Calculated properties

## GeSn2Te3 [P-3m1]
r²SCAN+rVV10 results
Sn-site V_zz: -0.63 ×10²¹ V/m²
EFG asymmetry (Sn): 0.00
Ge-site V_zz: -0.70 ×10²¹ V/m²
EFG asymmetry (Ge): 0.00
magnitude of the Ge quadrupole coupling constant: 3.31 MHz
frequency of the uppermost Ge NQR line: 0.551 MHz

## CdZnSe2 [Pmn21]
r²SCAN+rVV10 results
Cd-site V_zz: -2.16 ×10²¹ V/m²
EFG asymmetry (Cd): 0.00
Zn-site V_zz: -0.62 ×10²¹ V/m²
EFG asymmetry (Zn): 0.67
magnitude of the Zn quadrupole coupling constant: 1.82 MHz
frequency of the uppermost Zn NQR line: 0.509 MHz